Computed values

1. cubic Hg4TeS3 (P-43m, no. 215): PET-OMat-S (machine-learned potential) unit cell volume 234.9 Å³, number of formula units Z 1, volume per atom 29.37 Å³
2. tetragonal AgCu (P4/nmm, no. 129): PBEsol conventional cell volume (4 atoms) 56.37 Å³